{"compound": "Sc-Cu-Sn compound Sc3CuSn3", "space_group": "C2/m, monoclinic", "method": "r2SCAN", "electron occupation of the 5p subshell per tin atom": 3.2, "tin 5p band centre (filled states only, Fermi level at zero) [eV]": -2.84}